Calculated properties

Q: What does r2SCAN+rVV10 give for TaK6As4 (P63mc, hexagonal)?
A: The N_5d(EF) of Ta in states/(eV·Ta atom) is 0.034, the N_4s(EF) of As in states/(eV·As atom) is 0.002 and the N_4p(EF) of As in states/(eV·As atom) is 2.21.

Task: estimate the r²SCAN result for Y6Se2S3 (R-3m) (remark: metallic, and in good metals electrons carry most of the heat).
Answer: K/μ 2.00, longitudinal sound velocity 5.16 km/s, transverse sound velocity 2.83 km/s, vm 3.15 km/s, Debye temperature (ΘD) 327 K and theoretical minimum κL 0.73 W m⁻¹ K⁻¹

Q: What does r²SCAN give for ScLiSeTe (R3m, rhombohedral)?
A: The hole effective mass (harmonic mean over directions) is 0.368 m_e.

Task: estimate the r²SCAN result for Sc4TaP5 (Immm).
Answer: V/N 18.0 Å3/atom

Q: What does r2SCAN+rVV10 with HSE06 band edges give for LiOH (001) deposited on Sr4As2O (001)?
A: The band offset VBM(film) − VBM(substrate) is -4.14 eV and the band offset CBM(film) − CBM(substrate) is 0.302 eV.

Q: What does HSE06 give for the (001) facet of K2NiF4-type ZrBa2S4 (terminated by S over Ba, from the bulk band edges)?
A: The E_vac − E_VBM is 4.96 eV.

Task: estimate the PBEsol result for Ge2N2O (Cmc21, orthorhombic) (+1% uniaxial strain parallel to [010]) (remark: without LO-TO splitting).
Answer: highest-frequency Γ mode without LO–TO splitting 882 1/cm

Task: estimate the r²SCAN result for Ga3PAs2 (I-4m2).
Answer: calculated E_gap 1.36 eV

Task: estimate the HISS result for In2SbSe (P4/mmm) (on the lattice of In2SbTe).
Answer: DOS within ~0.2 eV of EF 0.308 states/eV per atom and average vF 9.773 10⁵ m/s

Q: What does HSE06 give for C13H10Br2N2O (C2/c, monoclinic)?
A: The calculated minimum direct energy gap is 4.37 eV and the calculated band-gap energy (incl. SOC) is 4.30 eV.

Task: estimate the PBEsol result for GaMo2C (P-6m2, hexagonal) (+2.25% [1-100]/[11-20] shear strain) (remark: doubtful: the average over energy may be far from the value at the Fermi level itself, and can even change the other way).
Answer: DOS within ~0.2 eV of EF 0.559 states/eV per atom

Q: What does r²SCAN give for Ga5Mg6Ge (Cmmm, orthorhombic)?
A: The E_f is -0.11 eV per atom.

Q: What does SevenNet-0 (machine-learned potential) give for Sc2CS (R3m, rhombohedral)?
A: The stiffness matrix element C44 is 55.63 GPa, the Poisson's ratio from the Hill-averaged bulk and shear moduli is 0.242, the speed of sound (longitudinal, polycrystalline) is 7.488 km/s, the polycrystalline shear wave velocity is 4.367 km/s and the Debye temperature (elastic) is 582.0 K.

Task: estimate the r2SCAN+U result for BaMnCr2O8 (P-3m1).
Answer: Weiss constant θ 23 K

Task: estimate the r²SCAN result for BaTa2O6 (P-31m) (at 600 K).
Answer: force from third-order IFCs as % of that from second-order IFCs at classical thermal displacements 20, Γ_4ph as a percentage of Γ_total for heat-carrying phonons 25 and off-diagonal contribution to lattice thermal conductivity in percent 25

Task: estimate the r2SCAN+SOC result for holes in BaB2O4 (R-3c).
Answer: thermopower S with 1e+18 carriers/cm³ at 600 K 751 μV K⁻¹, thermopower S with 1e+19 carriers/cm³ at 600 K 553 μV K⁻¹, thermopower S with 1e+20 carriers/cm³ at 600 K 354 μV K⁻¹ and thermopower S with 1e+21 carriers/cm³ at 600 K 150 μV K⁻¹

Task: estimate the r²SCAN result for AgRh4Y (F-43m, cubic).
Answer: V/N 16.7 Å3/atom

Task: estimate the r²SCAN result for the (31-1) facet of In2Co3O8 (C2/m, monoclinic).
Answer: work function 5.90 eV

Q: What does r²SCAN give for Sc3S4 (I4/mmm, tetragonal)?
A: The D(EF) is 0.26 per eV per atom.

Q: What does r²SCAN give for a neutral missing gadolinium atom in M'-type gadolinium orthotantalate (at the Gd-rich extreme)?
A: The formation enthalpy is 14.70 eV.

Task: estimate the r²SCAN result for InMgRbF6 (Imma, orthorhombic).
Answer: rubidium electric field gradient (Vzz) -2.32 ×10²¹ V/m², Rb-site field-gradient asymmetry parameter 0.62, absolute value of eQV_zz/h at the rubidium nucleus 7.48 MHz, highest Rb NQR frequency 3.97 MHz, magnesium electric field gradient (Vzz) -1.76 ×10²¹ V/m² and Mg-site field-gradient asymmetry parameter 0.01

Q: What does r2SCAN+SOC give for Cd2OS (Cm, monoclinic) (remark: The undoped crystal's own electrons and holes change the coefficient by 10 μV/K or more up to 10¹⁸ per cm³ at 600 K and up to 10¹⁹ at 900 K, and the second set's often at heavier doping and lower temperature too. Those values, of which some even have their sign reversed, hang on the gap, and on giving electrons and holes the same relaxation time. r2SCAN usually makes a gap too narrow. HSE06 gives these bands a gap of 1.19 eV)?
A: The Seebeck coefficient α without doping (third most conductive axis, T = 300 K) is -924 μV K⁻¹, the Seebeck coefficient α without doping (third most conductive axis, T = 600 K) is -473 μV K⁻¹ and the Seebeck coefficient α without doping (third most conductive axis, T = 900 K) is -325 μV K⁻¹.

Q: What does r2SCAN, for the best-conducting or the mean polarisation give for InPd (Pm-3m, cubic) (remark: above a zero of ε1 at 3.74 eV that is too damped to count)?
A: The lowest plasmon excitation energy (polarization-averaged or polarized along the best-conducting direction) is 11.56 eV.

Task: estimate the r²SCAN result for In2CdGeN4 (I-42m, tetragonal).
Answer: root mean square atomic displacement (N, ∥ c, 298 K) 0.078 angstrom and N RMS displacement ⊥ c at 298 K 0.073 angstrom

Q: What does r²SCAN give for GaSc3Te2 (C2/m, monoclinic)?
A: The modulus of rigidity is 38.0 GPa, the Young's modulus is 95.1 GPa, the Poisson's ratio is 0.25, the ρ is 5.24 g/cm3, the K is 64.2 GPa and the elastic anisotropy (universal index) is 0.71.

Q: What does r²SCAN give for Ir6CrMo (P-6m2, hexagonal)?
A: The colour parameter L* is 83, the redness (a*) is -2, the b* is -2 and the CIE 1976 a,b chroma is 2.

Q: What does DD-r2SCANH give for AlSCl (R3m) (+0.8% uniaxial strain along [11-20])?
A: The calculated minimum direct energy gap is 6.444 eV and the median optical transition energy is 10.68 eV.

Task: estimate the Stillinger-Weber (force field) result for Cd3HgS2Te2 (P3m1) (+2% uniaxial strain along [0001]).
Answer: lowest optical-branch frequency at the BZ center (negative for an imaginary mode) 36.19 1/cm

Q: What does HSE06 give for PuHo2Cs2S6 (C2/m, monoclinic) (remark: 4f levels left out)?
A: The calculated E_gap is 2.15 eV.

Task: estimate the r²SCAN result for Al2FeMgLa (P4/mmm, tetragonal).
Answer: Fe-site field-gradient asymmetry parameter 0.00, aluminum electric field gradient (Vzz) -4.51 ×10²¹ V/m², Al-site field-gradient asymmetry parameter 0.39, absolute value of eQV_zz/h at the aluminum nucleus 16.0 MHz and highest Al NQR frequency 4.67 MHz

Task: estimate the EAM (force field) result for Fe2Pd (Fd-3m).
Answer: bulk modulus K 188 GPa

Q: What does r2SCAN+rVV10 give for CuH3IO6·H2O (P212121, orthorhombic)?
A: The 3d orbital population per Cu atom (occupied states) is 9.2, the Cu 3d-band center vs. VBM (occupied states) is -1.98 eV, the 1s orbital population per H atom (occupied states) is 0.3, the H 1s-band center vs. VBM (occupied states) is -7.44 eV, the 5p orbital population per I atom (occupied states) is 1.5 and the I 5p-band center vs. VBM (occupied states) is -7.69 eV.